{"compound": "La2Ni2O5", "space_group": "C2/c", "method": "r2SCAN+U", "total spin moment [μB per formula unit]": 0.00}
{"compound": "Ag₂SiP₂", "space_group": "Ibam, No. 72", "method": "r2SCAN+rVV10", "total magnetic moment [μB/formula unit]": 0.00}